- trigonal Cd2ZnSTe2 (space group P3m1): RPBE cell volume V 193.4 Å³, number of atoms in the cell 6
- LiPd2Sn (space group Fm-3m): PET-OMat-S (machine-learned potential) cell volume V (Z = 4) 256.0 Å³, volume per atom 16.00 Å³
- monoclinic BiCdTe2Br (space group C2/m): r2SCAN+rVV10 cell volume V 642.0 Å³, number of atoms in the cell 20
- monoclinic SnMoS3Se (space group C2/m): r2SCAN+D3(BJ) cell volume V (Z = 4) 510.6 Å³, volume per atom 21.28 Å³
- orthorhombic BaCuSb2Te4 (space group Cmcm): r2SCAN+rVV10 cell volume V (Z = 4) 1007 Å³
- trigonal Al3NAs2 (space group P3m1): HSE06 cell volume V 109.9 Å³, number of formula units Z 1
- Pb2Cu2F15 (space group P321): r2SCAN cell volume V (Z = 1) 253.5 Å³
- tetragonal LuInGa2N4 (space group I-4): optB88-vdW cell volume V (16 atoms) 225.0 Å³